Mn1 Pd8 V2 (#12)
functional: DFT-PBEsol
remark: doubtful
unit cell volume: 311.8 Å³
number of atoms in the cell: 22
volume per atom: 14.17 Å³

C1 Mo1 N1 Ta1 (#25)
functional: PET-OMat-S (machine-learned potential)
unit cell volume: 42.89 Å³
number of formula units Z: 1

Ag1 La1 Li2 Y2 (#107)
functional: DFT-PBEsol
unit cell volume (24 atoms): 596.6 Å³

Bi1 Ca1 Mg2 P1 (#156)
functional: DFT-PBEsol
unit cell volume: 125.5 Å³
number of formula units Z: 1
volume per atom: 25.11 Å³

As2 Te1 (#164)
functional: r2SCAN+D3(BJ)
unit cell volume: 222.2 Å³
number of formula units Z: 3

K1 N6 Rb1 (#97)
functional: WC
unit cell volume: 279.9 Å³
number of formula units Z: 2
volume per atom: 17.49 Å³

copper zinc silicon selenide (#42)
functional: DFT-r2SCAN
unit cell volume: 676.1 Å³
number of atoms in the cell: 32

Bi1 Ca1 O3 (#14)
functional: DFT-r2SCAN
unit cell volume: 287.4 Å³
number of formula units Z: 4

fluorite-type magnesium difluoride
functional: SevenNet-0 (machine-learned potential)
unit cell volume (Z = 4): 125.9 Å³
volume per atom: 10.49 Å³

Sr(OH)2 (Pnma)
functional: optB86b-vdW
unit cell volume: 231.0 Å³
number of formula units Z: 4

Ca1 O5 Sr4 (#87)
functional: r2SCAN+D3(BJ)
unit cell volume: 326.1 Å³
number of formula units Z: 2

Al1 Co2 Ru2 Ti3 (#12)
functional: PET-OMat-S (machine-learned potential)
unit cell volume (Z = 2): 218.1 Å³

CeHfF7 (P21)
functional: DFT-r2SCAN
unit cell volume: 305.3 Å³
number of atoms in the cell: 18

Ca4 Ir1 Li3 N4 (#47)
functional: DFT-r2SCAN
unit cell volume (Z = 1): 188.5 Å³

Mo1 N1 Sn1 (#147)
functional: r2SCAN+rVV10
unit cell volume: 1396 Å³
number of atoms in the cell: 72

CuMgCoO4 (Imma)
functional: r2SCAN+U
unit cell volume (28 atoms): 274.4 Å³

Ba2 O9 Sr1 Ti3 (#65)
functional: MACE-MPA-0 (machine-learned potential)
unit cell volume: 384.7 Å³
number of formula units Z: 2

Cr1 Ir1 (#123)
functional: DFT-PBEsol
unit cell volume (Z = 1): 25.46 Å³

hexagonal InGaO3 (P63/mmc)
functional: BLYP
unit cell volume: 123.3 Å³
number of formula units Z: 2

Rb5AgO2Te (P4/mmm)
functional: mBEEF
unit cell volume (Z = 1): 316.4 Å³
volume per atom: 35.16 Å³

Hf1 N2 Zr1 (#129)
functional: PET-MAD-S 1.6 (machine-learned potential)
unit cell volume: 190.3 Å³
number of formula units Z: 4

C2 Ca1 Cd1 O6 (#14)
functional: DFT-PBE
unit cell volume (20 atoms): 253.6 Å³

Cd2 Mg1 S6 Zn3 (#8)
functional: MACE-MPA-0+D3(BJ) (machine-learned potential)
unit cell volume (24 atoms): 522.5 Å³
volume per atom: 21.77 Å³

Nb1 S3 Se1 (#2)
functional: r2SCAN+rVV10
unit cell volume: 225.0 Å³
number of formula units Z: 2